[r²SCAN] double perovskite TaLuBa2O6: electrons per atom (filled shells, Ba 5p) = 5.9, band centre from the valence band top (filled shells, Ba 5p) = -10.73 eV, electrons per atom (filled shells, Lu 5d) = 1.3, band centre from the valence band top (filled shells, Lu 5d) = -2.55 eV, electrons per atom (filled shells, Lu 4f) = 14, band centre from the valence band top (filled shells, Lu 4f) = -1.35 eV